Simulation summary

In3 Te2(0001) surface [R-3m]; r²SCAN; work function Φ: 4.79 eV
In2 O1 Y6(110) surface [Fm-3m], Y2In2O termination above 4 Y; r²SCAN; work function Φ: 3.09 eV
Ir1 Ni3(110) surface [P4/mmm], 9.2 Å film; HISS (remark: doubtful: the cells may be in different spin or electronic states, so their differences needn't come from the stated change); work function Φ: 4.61 eV
As2 La2 Pd1(10-12) surface [P63/mmc], La termination above half a layer of Pd and As; r2SCAN+rVV10; work function Φ: 2.48 eV